crystal; functional; remark; computed band gap E_g of the slab [eV]
a-SiO₂/largely crystalline HfO₂ with a layer of (Ca,P)O_x, Ca:P = 75:25; r²SCAN with HSE06's opening; a learned potential made the glass; 4.892